Computed values

Compound & Symmetry & Method & Remark & Result \\
\hline
Ca2AgAuP2 & P-6m2 & DFT (r2SCAN) & - & elastic stiffness constant C11 166 GPa; elastic stiffness constant C12 80.3 GPa; elastic stiffness constant C13 30.7 GPa; elastic stiffness constant C33 91.6 GPa; elastic stiffness constant C44 31.0 GPa \\
As2 Hf4 P1 Sb1 & P-6m2, #187 & DFT (r2SCAN) & - & elastic stiffness constant C11 189 GPa; elastic stiffness constant C12 90.7 GPa; elastic stiffness constant C13 103 GPa; elastic stiffness constant C33 216 GPa; elastic stiffness constant C44 119 GPa \\
Co1 Cu3 In6 & P3m1, #156 & DFT (r2SCAN) & - & elastic stiffness constant C11 130 GPa; elastic stiffness constant C12 79.4 GPa; elastic stiffness constant C13 49.5 GPa; elastic stiffness constant C33 189 GPa; elastic stiffness constant C44 41.2 GPa; elastic stiffness constant C14 5.7 GPa \\
oP10-chromium tetraboride & - & DFT (r2SCAN) & - & elastic stiffness constant C11 591 GPa; elastic stiffness constant C12 73.1 GPa; elastic stiffness constant C13 108 GPa; elastic stiffness constant C22 933 GPa; elastic stiffness constant C23 96.4 GPa; elastic stiffness constant C33 520 GPa \\
B1 Ni6 P2 & P-62m, #189 & DFT (r2SCAN) & - & elastic stiffness constant C11 381 GPa; elastic stiffness constant C12 183 GPa; elastic stiffness constant C13 187 GPa; elastic stiffness constant C33 265 GPa; elastic stiffness constant C44 120 GPa \\
Ca3 P4 Zn2 & C2/m, #12 & DFT (r2SCAN) & - & elastic stiffness constant C46 6.8 GPa \\
Ag2Ga5Al5 & C2/m & DFT (r2SCAN) & elastically unstable & elastic stiffness constant C46 -8.5 GPa \\
As3 Sc1 Y2 & P-3m1, #164 & DFT (r2SCAN) & - & elastic stiffness constant C11 157 GPa; elastic stiffness constant C12 42.2 GPa; elastic stiffness constant C13 53.7 GPa; elastic stiffness constant C33 146 GPa; elastic stiffness constant C44 69.0 GPa; elastic stiffness constant C14 16.3 GPa \\
CoPt5Sb & P4/mmm & DFT (r2SCAN) & - & elastic stiffness constant C11 276 GPa; elastic stiffness constant C12 169 GPa; elastic stiffness constant C13 164 GPa; elastic stiffness constant C33 282 GPa; elastic stiffness constant C44 79.1 GPa; elastic stiffness constant C66 117 GPa \\
Nb2 Pd1 Ru1 Sn2 & I-42d, #122 & DFT (r2SCAN) & - & elastic stiffness constant C11 240 GPa; elastic stiffness constant C12 121 GPa; elastic stiffness constant C13 121 GPa; elastic stiffness constant C33 244 GPa; elastic stiffness constant C44 69.3 GPa; elastic stiffness constant C66 67.1 GPa \\
Cd2 Se1 Te3 Zn2 & C2, #5 & r2SCAN+rVV10 & - & elastic stiffness constant C44 26.2 GPa; elastic stiffness constant C55 16.8 GPa; elastic stiffness constant C66 26.8 GPa; elastic stiffness constant C15 -7.9 GPa; elastic stiffness constant C25 0.2 GPa; elastic stiffness constant C35 6.8 GPa \\
La1 Mg3 Rh8 & R3m, #160 & DFT (r2SCAN) & - & elastic stiffness constant C11 233 GPa; elastic stiffness constant C12 130 GPa; elastic stiffness constant C13 112 GPa; elastic stiffness constant C33 226 GPa; elastic stiffness constant C44 45.1 GPa; elastic stiffness constant C14 -19.9 GPa \\